Calculated properties

Within r2SCAN, Ba3Tl2Pb7 (C2/m) is found to have a net moment of 0.00 μB/formula unit. Within r²SCAN+U, Na2CdFeCl6 (P1) is found to have a net moment of 0.00 μB/formula unit. Within r²SCAN+rVV10, RuV2O7 (Pnna) is found to have a net moment of 0.00 μB/formula unit. Within r2SCAN, Ti5SiAs2 (Fmmm) is found to have a net moment of 0.00 μB/formula unit. Al3NiS6 (R-3) was studied in r2SCAN (remark: another spin order may be lower), where its net moment equals 1.01 μB/formula unit. Within r²SCAN+rVV10, Zn2I3Cl (P2221) is found to have a net moment of 0.00 μB/formula unit. Within r2SCAN, Ce2O2(CN2) (P63/mmc) is found to have a net moment of 0.00 μB/formula unit. Within r²SCAN+rVV10, KBaMg3As3 (Pmmn) is found to have a net moment of 0.00 μB/formula unit. Within PBE, CaNi2Sn2 (P21/m) is found to have a net moment of 0.00 μB/formula unit. Within r2SCAN, MoSBr (F-43m) is found to have a net moment of 0.00 μB/formula unit. Rb2NiCl6 (Fm-3m) was studied in r2SCAN, where its net moment equals 0.00 μB/formula unit. VCd3 (Pm-3m) was studied in BEEF-vdW (remark: not the ground state), where its net moment equals 3.02 μB/formula unit.